Calculated properties

compound & symmetry & method & density [g/cc] & cohesive energy per atom [eV/atom] & D(E_F) [per eV per atom] \\
\hline
Ta3S4 & P-3m1 & r2SCAN+rVV10 & 9.37 & 6.22 & 0.349 \\